{"compound": "Tl4Pt2S2TeSe", "space_group": "Cm", "method": "DFT-r2SCAN", "unit cell volume [Å³]": 537.3, "number of formula units Z": 2, "volume per atom [Å³]": 26.86}
{"compound": "Y6Ga2O", "space_group": "Fm-3m, #225", "method": "LAK", "cell volume V [Å³]": 891.1, "number of formula units Z": 4}
{"compound": "Ca3(AsO4)2", "space_group": "R-3m, #166", "method": "DFT-r2SCAN", "unit-cell volume (hexagonal axes) [Å³]": 489.1, "number of atoms in the cell": 39}
{"compound": "Ni3Au2AgGa2", "space_group": "Amm2", "method": "DFT-PBEsol", "cell volume V (16 atoms) [Å³]": 221.6}
{"compound": "TaW3S7Te", "space_group": "P3m1", "method": "r2SCAN+D3(BJ)", "volume of the conventional unit cell (12 atoms) [Å³]": 229.6, "volume per atom [Å³]": 19.14}
{"compound": "Ag2P2Se7", "space_group": "C2/m, #12", "method": "DFT-r2SCAN", "volume of the conventional unit cell [Å³]": 582.0, "number of atoms in the cell": 22, "volume per atom [Å³]": 26.45}
{"compound": "Ca4PdO6", "space_group": "R-3c", "method": "SevenNet-l3i5+D3(BJ) (machine-learned potential)", "cell volume (hexagonal axes) [Å³]": 836.8, "number of formula units Z": 6}
{"compound": "V8MoW3Ni4", "space_group": "I4/mmm, #139", "method": "PET-OMat-S (machine-learned potential)", "unit-cell volume [Å³]": 430.7, "number of formula units Z": 2, "volume per atom [Å³]": 13.46}
{"compound": "Y2Sc2BiSe3", "space_group": "Cmmm, #65", "method": "DFT-r2SCAN", "unit cell volume [Å³]": 384.2, "number of atoms in the cell": 16}
{"compound": "NiBe7", "space_group": "Fm-3m, #225", "method": "DFT-r2SCAN", "unit cell volume (Z = 4) [Å³]": 262.7, "volume per atom [Å³]": 8.210}
{"compound": "Tl2LiBiCl6", "space_group": "P4/mmm, #123", "method": "DFT-PBEsol", "cell volume V (Z = 1) [Å³]": 288.3, "volume per atom [Å³]": 28.83}
{"compound": "In3AlN4", "space_group": "Pc", "method": "DFT-r2SCAN", "volume of the conventional unit cell [Å³]": 226.3, "number of atoms in the cell": 16}